Task: estimate the r2SCAN+rVV10 result for RbNp2SbS8 (Cm).
Answer: average atomic basin volume of rubidium from Bader analysis 25.1 Å^3, average atomic basin volume of neptunium from Bader analysis 18.5 Å^3, average atomic basin volume of antimony from Bader analysis 25.7 Å^3 and average atomic basin volume of sulfur from Bader analysis 27.2 Å^3

Q: What does r²SCAN give for Li2RhSi2 (R-3m)?
A: The average atomic basin volume of lithium from Bader analysis is 3.0 Å^3, the average atomic basin volume of rhodium from Bader analysis is 21.4 Å^3 and the average atomic basin volume of silicon from Bader analysis is 17.2 Å^3.

Task: estimate the r²SCAN result for Pd12Sn3Si (P4/mmm).
Answer: average atomic basin volume of palladium from Bader analysis 15.8 Å^3, average atomic basin volume of tin from Bader analysis 15.5 Å^3 and average atomic basin volume of silicon from Bader analysis 12.5 Å^3

Q: What does r²SCAN give for Ru2MnGa (P4/mmm)?
A: The average atomic basin volume of ruthenium from Bader analysis is 16.3 Å^3, the average atomic basin volume of manganese from Bader analysis is 9.9 Å^3 and the average atomic basin volume of gallium from Bader analysis is 11.0 Å^3.